Calculated properties

Calculations on SrMnO₄B (Pnma, no. 62) (T = 600 K) with r²SCAN+U yield a third-order force as a percentage of the second-order force for classical thermal displacements of 19, a four-phonon percentage of the total scattering rate of heat-carrying phonons of 19 and a 100 × κC/(κP + κC) of 30.
Calculations on SnSc₂MgO₆ (R3, no. 146) (T = 600 K) with r2SCAN yield a third-order force as a percentage of the second-order force for classical thermal displacements of 21, a four-phonon percentage of the total scattering rate of heat-carrying phonons of 6 and a 100 × κC/(κP + κC) of 11.
With r²SCAN+U, we obtain for Mg₃MnO₈B₂ (C2/m, no. 12) (T = 600 K) a third-order force as a percentage of the second-order force for classical thermal displacements of 18, a four-phonon percentage of the total scattering rate of heat-carrying phonons of 10 and a 100 × κC/(κP + κC) of 7.
Calculations on AlCdSbSe (R3m, no. 160) (T = 300 K) with r²SCAN+rVV10 yield a third-order force as a percentage of the second-order force for classical thermal displacements of 19, a four-phonon percentage of the total scattering rate of heat-carrying phonons of 20 and a 100 × κC/(κP + κC) of 1.
With r²SCAN+rVV10, we obtain for W3MoTe6Se2 (P-6m2) (at 600 K) a third-order force as a percentage of the second-order force for classical thermal displacements of 19, a four-phonon percentage of the total scattering rate of heat-carrying phonons of 5 and a 100 × κC/(κP + κC) of 0.00.
With r2SCAN, we obtain for SrGeOSe₂ (P2₁2₁2₁, no. 19) (T = 600 K) a third-order force as a percentage of the second-order force for classical thermal displacements of 25, a four-phonon percentage of the total scattering rate of heat-carrying phonons of 15 and a 100 × κC/(κP + κC) of 32.
Calculations on TmFeO3 (Pnma) (at 600 K) with r²SCAN+U yield a third-order force as a percentage of the second-order force for classical thermal displacements of 20, a four-phonon percentage of the total scattering rate of heat-carrying phonons of 18 and a 100 × κC/(κP + κC) of 26.
With r²SCAN+rVV10, we obtain for Ba3SnP3 (P21/c) (at 300 K) a third-order force as a percentage of the second-order force for classical thermal displacements of 21, a four-phonon percentage of the total scattering rate of heat-carrying phonons of 11 and a 100 × κC/(κP + κC) of 23.